First-principles data

V2CoBaNa2O8 [#147] by r²SCAN+U shifted to the HSE06 gap → refractive index for 589 nm light polarised normal to the c axis 2.03, real part of the refractive index for E ∥ c at 589 nm 2.06